Calculated properties

DFT (r2SCAN) run on BiPt2O4 (space group I4_1/a) finished: single-crystal elastic constant C16 = 32.6 GPa
DFT (r2SCAN) run on Ag2Se (space group Pnma) finished: single-crystal elastic constant C44 = 20.3 GPa, single-crystal elastic constant C55 = 14.2 GPa, single-crystal elastic constant C66 = 13.4 GPa
DFT (r2SCAN) run on Ag3MnPd3O8 (space group C2/m) finished: single-crystal elastic constant C46 = -1.0 GPa
DFT (r2SCAN) run on CoS (space group P6_3/m) finished: single-crystal elastic constant C11 = 57.7 GPa, single-crystal elastic constant C12 = 8.2 GPa, single-crystal elastic constant C13 = 7.0 GPa, single-crystal elastic constant C33 = 69.8 GPa, single-crystal elastic constant C44 = 24.1 GPa
DFT (r2SCAN) run on CoSbS2 (space group R-3m) finished: single-crystal elastic constant C11 = 169 GPa, single-crystal elastic constant C12 = 72.4 GPa, single-crystal elastic constant C13 = 38.1 GPa, single-crystal elastic constant C33 = 217 GPa, single-crystal elastic constant C44 = 9.8 GPa, single-crystal elastic constant C14 = 3.5 GPa
DFT (r2SCAN) run on PtAu5 (space group C2/m) finished: single-crystal elastic constant C44 = 36.3 GPa, single-crystal elastic constant C55 = 29.4 GPa, single-crystal elastic constant C66 = 24.0 GPa, single-crystal elastic constant C15 = -3.2 GPa, single-crystal elastic constant C25 = -6.9 GPa, single-crystal elastic constant C35 = 12.7 GPa
DFT (r2SCAN) run on NaNp2F9 (space group Pnma) finished: single-crystal elastic constant C11 = 205 GPa, single-crystal elastic constant C12 = 26.9 GPa, single-crystal elastic constant C13 = 63.1 GPa, single-crystal elastic constant C22 = 110 GPa, single-crystal elastic constant C23 = 46.2 GPa, single-crystal elastic constant C33 = 152 GPa
DFT (r2SCAN) run on AgGeBO4 (space group I-4) finished: single-crystal elastic constant C16 = -0.7 GPa
DFT (r2SCAN) run on Y2ScIn9 (space group P4/mmm) finished: single-crystal elastic constant C11 = 99.3 GPa, single-crystal elastic constant C12 = 43.0 GPa, single-crystal elastic constant C13 = 42.3 GPa, single-crystal elastic constant C33 = 99.9 GPa, single-crystal elastic constant C44 = 26.3 GPa, single-crystal elastic constant C66 = 26.0 GPa
DFT (r2SCAN) run on ErCu4Cd (space group F-43m) finished: single-crystal elastic constant C11 = 180 GPa, single-crystal elastic constant C12 = 87.7 GPa, single-crystal elastic constant C44 = 63.8 GPa
DFT (r2SCAN) run on LaV2Si2C (space group P4/mmm) finished: single-crystal elastic constant C11 = 307 GPa, single-crystal elastic constant C12 = 76.1 GPa, single-crystal elastic constant C13 = 67.5 GPa, single-crystal elastic constant C33 = 259 GPa, single-crystal elastic constant C44 = 107 GPa, single-crystal elastic constant C66 = 110 GPa
r2SCAN+rVV10 run on Cu2CdSnTeSe3 (space group Cm) finished: single-crystal elastic constant C44 = 28.1 GPa, single-crystal elastic constant C55 = 29.6 GPa, single-crystal elastic constant C66 = 12.3 GPa, single-crystal elastic constant C15 = 0.1 GPa, single-crystal elastic constant C25 = 0.3 GPa, single-crystal elastic constant C35 = 0.3 GPa
r2SCAN+U run on MgZnCoF6 (space group P-31c) finished: single-crystal elastic constant C11 = 171 GPa, single-crystal elastic constant C12 = 84.8 GPa, single-crystal elastic constant C13 = 81.3 GPa, single-crystal elastic constant C33 = 122 GPa, single-crystal elastic constant C44 = 60.3 GPa, single-crystal elastic constant C15 = -3.3 GPa
DFT (r2SCAN) run on CaZn2WN4 (space group Pmn21) finished: single-crystal elastic constant C11 = 225 GPa, single-crystal elastic constant C12 = 122 GPa, single-crystal elastic constant C13 = 106 GPa, single-crystal elastic constant C22 = 165 GPa, single-crystal elastic constant C23 = 79.6 GPa, single-crystal elastic constant C33 = 200 GPa
r2SCAN+rVV10 run on La4ZrP5 (space group I4) finished: single-crystal elastic constant C16 = -22.2 GPa
DFT (r2SCAN) run on Sr2YAlS5 (space group Cmc21) finished: single-crystal elastic constant C11 = 119 GPa, single-crystal elastic constant C12 = 29.9 GPa, single-crystal elastic constant C13 = 29.1 GPa, single-crystal elastic constant C22 = 63.5 GPa, single-crystal elastic constant C23 = 39.7 GPa, single-crystal elastic constant C33 = 66.7 GPa